Computed values

Formula	Space group	Theory	Remark	Result
tetragonal Sr2Rh3IrGa4	P-4m2, tetragonal	r2SCAN	-	distance to the convex hull 45 meV per atom; crystal binding energy relative to isolated atoms 4.54 eV/atom; DOS at EF 0.38 per eV per atom; bare linear specific-heat coefficient γb 9.0 mJ/(mol K²); ρ 8.34 g/cm^3; formation energy E_f calculated with spin–orbit coupling (SOC) -0.692 eV/atom
tetragonal ScNb2	I4/mmm, tetragonal	r2SCAN	-	distance to the convex hull 113 meV per atom; crystal binding energy relative to isolated atoms 5.52 eV/atom; DOS at EF 1.03 per eV per atom; bare linear specific-heat coefficient γb 7.32 mJ/(mol K²); ρ 6.35 g/cm^3
tetragonal Fe4RuIr5	P4/mmm, tetragonal	r2SCAN	-	distance to the convex hull 27 meV per atom; crystal binding energy relative to isolated atoms 6.20 eV/atom; DOS at EF 0.60 per eV per atom; bare linear specific-heat coefficient γb 14.2 mJ/(mol K²); ρ 15.96 g/cm^3; formation energy E_f calculated with spin–orbit coupling (SOC) -0.143 eV/atom
orthorhombic Ba14SrIr	Imm2, orthorhombic	r2SCAN	-	distance to the convex hull 88 meV per atom; crystal binding energy relative to isolated atoms 2.34 eV/atom; DOS at EF 0.83 per eV per atom; bare linear specific-heat coefficient γb 31.2 mJ/(mol K²); ρ 3.78 g/cm^3; formation energy E_f calculated with spin–orbit coupling (SOC) 0.004 eV/atom
rhombohedral Ca3Te2	R-3m, rhombohedral	r²SCAN+rVV10	-	distance to the convex hull 101 meV per atom; crystal binding energy relative to isolated atoms 3.77 eV/atom; DOS at EF 0.25 per eV per atom; bare linear specific-heat coefficient γb 2.90 mJ/(mol K²); ρ 3.48 g/cm^3; formation energy E_f calculated with spin–orbit coupling (SOC) -1.433 eV/atom
cubic Ho3Ni6Si2	Im-3m, cubic	r2SCAN	-	distance to the convex hull 0.0 meV per atom; DOS at EF 0.25 per eV per atom; bare linear specific-heat coefficient γb 6.6 mJ/(mol K²); ρ 9.19 g/cm^3
tetragonal Sc2ZrAl	I-4m2, tetragonal	r2SCAN	-	distance to the convex hull 66 meV per atom; crystal binding energy relative to isolated atoms 4.57 eV/atom; DOS at EF 0.57 per eV per atom; bare linear specific-heat coefficient γb 5.36 mJ/(mol K²); ρ 4.01 g/cm^3
hexagonal BaSr2Al6	P6/mmm, hexagonal	r2SCAN	-	distance to the convex hull 37 meV per atom; crystal binding energy relative to isolated atoms 3.28 eV/atom; DOS at EF 0.48 per eV per atom; bare linear specific-heat coefficient γb 10.26 mJ/(mol K²); ρ 2.97 g/cm^3
rhombohedral CuAu4Al2	R-3m, rhombohedral	r2SCAN	-	distance to the convex hull 0.0 meV per atom; crystal binding energy relative to isolated atoms 3.83 eV/atom; DOS at EF 0.23 per eV per atom; bare linear specific-heat coefficient γb 3.85 mJ/(mol K²); ρ 13.06 g/cm^3; formation energy E_f calculated with spin–orbit coupling (SOC) -0.309 eV/atom
tetragonal Y2MgRh4As3	P-4m2, tetragonal	r2SCAN	-	distance to the convex hull 65 meV per atom; crystal binding energy relative to isolated atoms 5.00 eV/atom; DOS at EF 0.38 per eV per atom; bare linear specific-heat coefficient γb 9.0 mJ/(mol K²); ρ 7.89 g/cm^3
orthorhombic La3Zn	Immm, orthorhombic	r2SCAN	-	distance to the convex hull 24 meV per atom; crystal binding energy relative to isolated atoms 3.47 eV/atom; DOS at EF 1.05 per eV per atom; bare linear specific-heat coefficient γb 9.92 mJ/(mol K²); ρ 6.23 g/cm^3
tetragonal Fe2CoIr9	P4/mmm, tetragonal	r2SCAN	-	distance to the convex hull 43 meV per atom; crystal binding energy relative to isolated atoms 6.56 eV/atom; DOS at EF 0.80 per eV per atom; bare linear specific-heat coefficient γb 22.6 mJ/(mol K²); ρ 19.19 g/cm^3; formation energy E_f calculated with spin–orbit coupling (SOC) -0.050 eV/atom
hexagonal PrPdPb	P-62m, hexagonal	r2SCAN	4f levels left out	distance to the convex hull 0.0 meV per atom; DOS at EF 0.37 per eV per atom; bare linear specific-heat coefficient γb 2.64 mJ/(mol K²); ρ 10.3 g/cm^3; formation energy E_f calculated with spin–orbit coupling (SOC) -0.810 eV/atom
orthorhombic CaNi6Zn6	Immm, orthorhombic	r2SCAN	-	distance to the convex hull 39 meV per atom; crystal binding energy relative to isolated atoms 3.21 eV/atom; DOS at EF 0.51 per eV per atom; bare linear specific-heat coefficient γb 15.6 mJ/(mol K²); ρ 7.60 g/cm^3
Mg2TiRh5B2	P4/mbm	r2SCAN	-	distance to the convex hull 2 meV per atom; crystal binding energy relative to isolated atoms 5.46 eV/atom; DOS at EF 0.23 per eV per atom; bare linear specific-heat coefficient γb 5.4 mJ/(mol K²); ρ 8.12 g/cm^3
tetragonal ordered BaIn2Sn1.5Ge0.5	P-4m2, tetragonal	r2SCAN	-	distance to the convex hull 42 meV per atom; crystal binding energy relative to isolated atoms 3.16 eV/atom; DOS at EF 0.34 per eV per atom; bare linear specific-heat coefficient γb 3.95 mJ/(mol K²); ρ 6.31 g/cm^3; formation energy E_f calculated with spin–orbit coupling (SOC) -0.426 eV/atom
tetragonal LaFeBC	P4/nmm, tetragonal	r2SCAN	-	distance to the convex hull 180 meV per atom; crystal binding energy relative to isolated atoms 5.79 eV/atom; DOS at EF 0.31 per eV per atom; bare linear specific-heat coefficient γb 2.92 mJ/(mol K²); ρ 6.19 g/cm^3
orthorhombic Hf5Ir6Zn	Immm, orthorhombic	r2SCAN	-	distance to the convex hull 50 meV per atom; crystal binding energy relative to isolated atoms 7.25 eV/atom; DOS at EF 0.42 per eV per atom; bare linear specific-heat coefficient γb 12.0 mJ/(mol K²); ρ 17.42 g/cm^3; formation energy E_f calculated with spin–orbit coupling (SOC) -0.916 eV/atom
Ba4Pt2Au5	P2/m	r2SCAN	-	distance to the convex hull 68 meV per atom; crystal binding energy relative to isolated atoms 4.10 eV/atom; DOS at EF 0.25 per eV per atom; bare linear specific-heat coefficient γb 6.6 mJ/(mol K²); ρ 10.09 g/cm^3; formation energy E_f calculated with spin–orbit coupling (SOC) -0.744 eV/atom
orthorhombic Sc4Ni13C4	Cmmm, orthorhombic	r2SCAN	-	distance to the convex hull 0.0 meV per atom; crystal binding energy relative to isolated atoms 5.41 eV/atom; DOS at EF 0.48 per eV per atom; bare linear specific-heat coefficient γb 23.9 mJ/(mol K²); ρ 6.61 g/cm^3
tetragonal CaSc3Pt4	P4/mmm, tetragonal	r2SCAN	-	distance to the convex hull 47 meV per atom; crystal binding energy relative to isolated atoms 5.81 eV/atom; DOS at EF 0.48 per eV per atom; bare linear specific-heat coefficient γb 9.12 mJ/(mol K²); ρ 10.8 g/cm^3; formation energy E_f calculated with spin–orbit coupling (SOC) -1.160 eV/atom
cubic V6FeIr	Pm-3, cubic	r2SCAN	-	distance to the convex hull 3 meV per atom; crystal binding energy relative to isolated atoms 5.30 eV/atom; DOS at EF 0.63 per eV per atom; bare linear specific-heat coefficient γb 11.76 mJ/(mol K²); ρ 8.82 g/cm^3; formation energy E_f calculated with spin–orbit coupling (SOC) -0.326 eV/atom
AgGa8	I4/mmm	r2SCAN	-	distance to the convex hull 131 meV per atom; crystal binding energy relative to isolated atoms 2.71 eV/atom; DOS at EF 0.36 per eV per atom; bare linear specific-heat coefficient γb 7.56 mJ/(mol K²); ρ 6.97 g/cm^3
tetragonal ZrMnAs2	P4/nmm, tetragonal	r2SCAN	-	distance to the convex hull 126 meV per atom; crystal binding energy relative to isolated atoms 4.43 eV/atom; DOS at EF 0.41 per eV per atom; bare linear specific-heat coefficient γb 3.84 mJ/(mol K²); ρ 7.05 g/cm^3
tetragonal Pd5Au4Al4	I4/m, tetragonal	r2SCAN	-	distance to the convex hull 48 meV per atom; crystal binding energy relative to isolated atoms 4.32 eV/atom; DOS at EF 0.27 per eV per atom; bare linear specific-heat coefficient γb 8.3 mJ/(mol K²); ρ 11.94 g/cm^3; formation energy E_f calculated with spin–orbit coupling (SOC) -0.588 eV/atom
Ti3Ga2	P4/mbm	r2SCAN	-	distance to the convex hull 40 meV per atom; crystal binding energy relative to isolated atoms 4.42 eV/atom; DOS at EF 0.62 per eV per atom; bare linear specific-heat coefficient γb 7.25 mJ/(mol K²); ρ 5.71 g/cm^3
tetragonal VNi14Cu	P4/mmm, tetragonal	r2SCAN	-	distance to the convex hull 37 meV per atom; crystal binding energy relative to isolated atoms 4.63 eV/atom; DOS at EF 1.16 per eV per atom; bare linear specific-heat coefficient γb 43.7 mJ/(mol K²); ρ 9.11 g/cm^3
hexagonal LaMg3Pd2	P6/mmm, hexagonal	r2SCAN	-	distance to the convex hull 50 meV per atom; crystal binding energy relative to isolated atoms 3.43 eV/atom; DOS at EF 0.50 per eV per atom; bare linear specific-heat coefficient γb 7.14 mJ/(mol K²); ρ 5.52 g/cm^3
orthorhombic Ca2NiRhN2	Pmmm, orthorhombic	r2SCAN	-	distance to the convex hull 5 meV per atom; crystal binding energy relative to isolated atoms 4.71 eV/atom; DOS at EF 0.42 per eV per atom; bare linear specific-heat coefficient γb 5.94 mJ/(mol K²); ρ 4.83 g/cm^3
trigonal Cs3Na2LaBr9	P-3m1, trigonal	r²SCAN+rVV10	-	distance to the convex hull 86 meV per atom; crystal binding energy relative to isolated atoms 3.34 eV/atom; DOS at EF 0.49 per eV per atom; bare linear specific-heat coefficient γb 17.5 mJ/(mol K²); ρ 3.92 g/cm^3
cubic Mn5Co24	I-43m, cubic	r2SCAN	-	distance to the convex hull 17 meV per atom; crystal binding energy relative to isolated atoms 4.53 eV/atom; DOS at EF 0.78 per eV per atom; bare linear specific-heat coefficient γb 53.1 mJ/(mol K²); ρ 8.52 g/cm^3
PrCoGa	Pnma	r2SCAN	-	distance to the convex hull 90 meV per atom; DOS at EF 0.55 per eV per atom; bare linear specific-heat coefficient γb 3.87 mJ/(mol K²); ρ 7.52 g/cm^3; total moment (4f moments not included) 0.00 μB per formula unit